[DFT-PBEsol] Al5CoHf [P4/mmm]: unit cell volume = 109.6 Å³, number of atoms in the cell = 7, volume per atom = 15.66 Å³
[DFT-PBEsol] Sn2Ge2SeTe3 [Cm]: unit cell volume = 439.4 Å³, number of atoms in the cell = 16
[DFT-HSE06] Al5NPAs3 [Imm2]: unit cell volume (Z = 2) = 382.7 Å³
[r2SCAN+D4] Nb2Ti4Te6Se3 [Cm]: unit-cell volume (Z = 2) = 723.6 Å³